Simulation summary

Ti6SnTe2 (P-62m)
functional: mBEEF
density of electronic states g(E) within roughly 0.2 eV on either side of the Fermi level: 0.938 states/eV per atom
near-EF spin polarization: 46.43 %
maximum local spin moment: 0.515 μB

hexagonal RhV2C (P6_3/mmc)
functional: DFT-LDA
density of electronic states g(E) within roughly 0.2 eV on either side of the Fermi level: 0.802 states/eV per atom

ZrCu4Al (F-43m)
functional: r2SCAN meta-GGA
density of electronic states g(E) within roughly 0.2 eV on either side of the Fermi level: 0.560 states/eV per atom
isotropically averaged Drude plasma energy: 3.946 eV
ρ0λ averaged over transport directions: 13.13 10⁻¹⁶ Ω m²

trigonal Co2Ge2Si (P-3m1)
functional: HISS
density of electronic states g(E) within roughly 0.2 eV on either side of the Fermi level: 0.220 states/eV per atom
GH: 34.74 GPa
VRH-averaged elastic modulus E: 98.35 GPa
elastic modulus C11: 203.5 GPa
elastic modulus C12: 174.8 GPa
elastic modulus C13: 174.6 GPa

hexagonal TiRbBr3 (P6_3/mmc), -0.8% biaxial strain in the (11-20) plane
functional: GGA-PBEsol
density of electronic states g(E) within roughly 0.2 eV on either side of the Fermi level: 0.504 states/eV per atom
maximum local spin moment: 1.029 μB
strain energy: 0.557 meV per atom
mean in-plane stress σ∥ (positive = tensile): -0.350 GPa

Ba2Sc2P2O (I4/mmm)
functional: HSE06 hybrid DFT
density of electronic states g(E) within roughly 0.2 eV on either side of the Fermi level: 0.391 states/eV per atom

trigonal Er2LaNC2 (P-3m1)
functional: HSE06 hybrid DFT
density of electronic states g(E) within roughly 0.2 eV on either side of the Fermi level: 0.350 states/eV per atom
near-EF spin polarization: -96.99 %
maximum local spin moment: 3.030 μB

monoclinic CoHf2Si2 (C2/m), +1.5% biaxial strain in the (001) plane
functional: BEEF-vdW
density of electronic states g(E) within roughly 0.2 eV on either side of the Fermi level: 0.663 states/eV per atom

monoclinic NiHfSi3 (P2/m), +1.6% biaxial strain in the (100) plane
functional: HSE06 hybrid DFT
density of electronic states g(E) within roughly 0.2 eV on either side of the Fermi level: 0.158 states/eV per atom
strain energy: 8.036 meV per atom
mean in-plane stress σ∥ (positive = tensile): 5.366 GPa

cubic GaMn2Re (Fm-3m)
functional: HSE06 hybrid DFT
remark: doubtful: the cells may be in different spin or electronic states, so their differences needn't come from the stated change
density of electronic states g(E) within roughly 0.2 eV on either side of the Fermi level: 0.237 states/eV per atom
mean Fermi speed: 3.511 10⁵ m/s

tetragonal CuAlW (I4mm)
functional: AM05
density of electronic states g(E) within roughly 0.2 eV on either side of the Fermi level: 0.413 states/eV per atom
mean Fermi speed: 5.124 10⁵ m/s

cubic ZrScF6 (Fm-3m)
functional: HSE06 hybrid DFT
density of electronic states g(E) within roughly 0.2 eV on either side of the Fermi level: 0.547 states/eV per atom
GH: 27.74 GPa
VRH-averaged elastic modulus E: 75.69 GPa
elastic modulus C11: 244.3 GPa
elastic modulus C12: 17.56 GPa
elastic modulus C44: 4.56 GPa

ScRh4In3 (Pmmm)
functional: r2SCAN meta-GGA
density of electronic states g(E) within roughly 0.2 eV on either side of the Fermi level: 0.278 states/eV per atom

tetragonal Pd3W (I4/mmm), at 10 GPa
functional: r2SCAN+D3(BJ)-ATM
density of electronic states g(E) within roughly 0.2 eV on either side of the Fermi level: 0.586 states/eV per atom
mean Fermi speed: 4.347 10⁵ m/s

tetragonal AuAg2MnS4 (I-42m)
functional: LDA+SOC
density of electronic states g(E) within roughly 0.2 eV on either side of the Fermi level: 0.483 states/eV per atom
maximum local spin moment: 2.256 μB
maximum absolute local orbital moment: 0.055 μB

tetragonal Zn4PbS3Se2 (I4mm)
functional: HSE06 hybrid DFT
density of electronic states g(E) within roughly 0.2 eV on either side of the Fermi level: 0.061 states/eV per atom